Calculations on CoGa₂Pr in No. 65 with r²SCAN (remark: 4f moments left out) yield a magnetic moment of 0.00 μB per formula unit. With r²SCAN, we obtain for BaSr2O3 in P-3m1 a magnetic moment of 0.00 μB per formula unit. With AM05, we obtain for Co₂Pt₂Zr in No. 139 (remark: another spin order may be lower) a magnetic moment of 3.10 μB per formula unit. Calculations on Au₂La₆Ni in No. 14 with r²SCAN yield a magnetic moment of 0.31 μB per formula unit. With PBE, we obtain for Co₃Cu₂Ni in No. 12 (remark: another spin order may be lower) a magnetic moment of 5.60 μB per formula unit. Calculations on CoF₆Ru in No. 2 with r2SCAN+U+rVV10 yield a magnetic moment of 0.00 μB per formula unit. With HSE03, we obtain for KLaO₆V₂ in No. 123 (remark: another spin order may be lower) a magnetic moment of 2.0 μB per formula unit. Calculations on Fe₂Pd₅Pt in No. 139 with r²SCAN (remark: another spin order may be lower) yield a magnetic moment of 8.99 μB per formula unit. Calculations on Cu₂Pd₅Pt in No. 129 with r²SCAN (remark: the magnetic order is undecided) yield a magnetic moment of 1.08 μB per formula unit. With r²SCAN, we obtain for Gd3MgHO5 in Cmc21 (remark: the magnetic order is undecided) a magnetic moment of 7.0 μB per formula unit. Calculations on yttrium hexaboride (YB₆) in No. 221 with r²SCAN yield a magnetic moment of 0.00 μB per formula unit. Calculations on La₂O₆W in No. 68 with PBE yield a magnetic moment of 0.00 μB per formula unit.